{"compound": "Y₃Pt₄Ge₁₃", "space_group": "R3c, no. 161", "method": "r2SCAN", "minimum Ge–Ge interatomic distance [Å]": 2.51, "dNN(Pt–Ge) [Å]": 2.53, "dNN(Y–Ge) [Å]": 3.02}